Calculated properties

Compound	Space group	Theory	Cell volume (Z = 1) [Å³]	Volume per atom [Å³]
Pd3Zr2Mg	#123	r2SCAN meta-GGA	106.7	17.78